Simulation summary

## Cd5SnS2Se4 [P3m1]
PBE+D3 results
cell volume V (Z = 1): 341.7 Å³
volume per atom: 28.48 Å³

## SrCaI2Br2 [P-1]
DFT-PBEsol results
cell volume V: 416.2 Å³
number of formula units Z: 2

## Ba2CuUO6 [I4/m]
r2SCAN+rVV10 results
cell volume V (20 atoms): 292.8 Å³
volume per atom: 14.64 Å³

## gallium(III) phosphide [P6_3/mmc]
r2SCAN+rVV10 results
cell volume V: 98.79 Å³
number of atoms in the cell: 4